Simulation summary

Formula & Space group & System & Method & Remark & Result \\
\hline
hexagonal barium dibromide & P-62m & -1.5% uniaxial strain along [1-100] & r²SCAN & without LO-TO splitting & highest Γ-point phonon frequency 141 1/cm \\
ScCuSrSe3 & P21/m & Pr_{Sr} & HSE & 4f levels left out & donor level (1+/0) above Ev 1.27 eV; donor level (1+/0) below Ec 0.03 eV \\
Al2ZnRh4Y & P4/mmm & - & r²SCAN & - & unscreened Drude plasma frequency ħω_p 3.82 eV; lowest bulk plasmon energy 16.50 eV; fraction of incident sunlight absorbed by an opaque specimen 47 %; T_lum (film thickness 10 nm) 24 %; hyperbolic spectral bandwidth Δ(ħω) 0.00 eV; mean imaginary part of the interband dielectric function from 800 to 2500 nm 26 \\
CuPd2Mg(1 0 0) & Fm-3m & terminated by half a layer of Pd, with MgCu beneath & r²SCAN & - & tensile surface stress τ averaged over in-plane directions 1.5 N/m \\